monoclinic Mg5ZnO6 (space group No. 12), O interstitial
functional: r2SCAN with HSE06 band edges
remark: further charges may be stable
charge-state transition level (1+/0) referenced to the VBM: 0.85 eV
charge-state transition level (1+/0) under the CBM: 4.65 eV
charge-state transition level (0/2−) referenced to the VBM: 4.39 eV
charge-state transition level (0/2−) under the CBM: 1.11 eV

trigonal HgZn3S3Te (space group No. 156), S-site P (next to 3 Hg and 1 Zn), 1 in 12
functional: PBEsol
remark: doubtful: the moment doesn't fit the electron count, so bands are partly filled on this k-mesh
computed electronic gap between occupied and empty levels: 0.000 eV

orthorhombic Cs5Nb2S4Cl9 (space group No. 71), S vacancy
functional: r2SCAN+rVV10 with HSE06 band edges
no-phonon line energy for hole trapping by the defect in charge state -1: 2.19 eV
reorganisation energy λ for hole capture by a centre of charge -1: 0.43 eV
⟨ħω⟩ (h⁺ capture, initial q = -1): 36 meV
lower limit of the Huang-Rhys parameter for hole capture at q = -1: 11.9
classical nonradiative hole-trapping barrier (defect charge -1 before capture): 1.78 eV
peak photon energy emitted if hole capture by the -1 charge state is radiative: 1.76 eV

cubic Na2BiIO6 (space group No. 225)
functional: MACE-MPA-0 (machine-learned potential)
minimum optical phonon frequency ω_min at the Γ point (imaginary modes negative): -131.4 cm^-1